Simulation summary

Task: estimate the DFT (PBE) result for tetragonal ordered CdS₀.₅Se₀.₅ [P4̄m2, tetragonal].
Answer: volume of the conventional unit cell 110.7 Å³, number of atoms in the cell 4 and volume per atom 27.67 Å³

Q: What does HSE06 hybrid DFT give for orthorhombic MgPb₃SeTe₃ [Amm2, orthorhombic]?
A: The volume of the conventional unit cell (16 atoms) is 513.2 Å³ and the volume per atom is 32.08 Å³.

Q: What does r2SCAN meta-GGA give for tetragonal Sn₂HfO₆ [P4₂/mnm, tetragonal]?
A: The volume of the conventional unit cell (Z = 2) is 221.0 Å³.

Task: estimate the HSE06 hybrid DFT result for Cu2MgSiSe4 [Pmn21].
Answer: volume of the conventional unit cell (Z = 2) 356.8 Å³

Q: What does r2SCAN meta-GGA give for rhombohedral PdTe₃ [R3̄m, rhombohedral]?
A: The volume of the conventional unit cell (hexagonal axes) is 313.2 Å³ and the number of atoms in the cell is 12.

Task: estimate the r2SCAN meta-GGA result for Li4Mg3GeAs2 [P3m1].
Answer: volume of the conventional unit cell 182.7 Å³, number of atoms in the cell 10 and volume per atom 18.27 Å³

Q: What does DFT (PBEsol) give for tetragonal SnNi₂Ir [P4/mmm, tetragonal]?
A: The volume of the conventional unit cell is 54.02 Å³, the number of atoms in the cell is 4 and the volume per atom is 13.51 Å³.

Task: estimate the N12 result for tetragonal Pu₃Si₂ [P4/mbm, tetragonal].
Answer: volume of the conventional unit cell 218.6 Å³, number of atoms in the cell 10 and volume per atom 21.86 Å³

Task: estimate the rev-vdW-DF2 result for trigonal Pb₃VHfS₁₀ [P3m1, trigonal].
Answer: volume of the conventional unit cell 337.0 Å³ and number of formula units Z 1

Task: estimate the r2SCAN-L result for trigonal V₆O [P3̄1m, trigonal].
Answer: volume of the conventional unit cell 87.43 Å³ and number of formula units Z 1

Q: What does r2SCAN meta-GGA give for Rh3Ge2 [P-3m1]?
A: The volume of the conventional unit cell is 74.91 Å³ and the number of atoms in the cell is 5.

Task: estimate the DFT (PBEsol) result for cubic SnInPd [F4̄3m, cubic].
Answer: volume of the conventional unit cell 261.3 Å³, number of atoms in the cell 12 and volume per atom 21.78 Å³

Task: estimate the DFT (PBEsol) result for cubic Cu₃AsS₄ [P4̄3m, cubic].
Answer: volume of the conventional unit cell (Z = 1) 143.2 Å³

Q: What does DFT (PBE) give for rhombohedral NaNSiO [R3m, rhombohedral]?
A: The volume of the conventional unit cell (hexagonal axes, 12 atoms) is 207.3 Å³ and the volume per atom is 17.28 Å³.

Q: What does r2SCAN meta-GGA give for rhombohedral Al₅N₂P₂Sb [R3m, rhombohedral]?
A: The volume of the conventional unit cell (hexagonal axes) is 518.3 Å³ and the number of atoms in the cell is 30.

Q: What does r2SCAN+D3(BJ)-ATM give for tetragonal ZnIr₂Sc₃ [P4/mmm, tetragonal]?
A: The volume of the conventional unit cell is 101.9 Å³, the number of formula units Z is 1 and the volume per atom is 16.98 Å³.